{"formula": "In4SeS3", "sg": "Pmn2_1, #31", "xc": "TASK", "theoretical TASK lowest direct band gap minus fundamental band gap [eV]": 0.22}
{"formula": "Mg6TiO8", "sg": "Fm-3m, #225", "xc": "TASK", "theoretical TASK lowest direct band gap minus fundamental band gap [eV]": 0.04}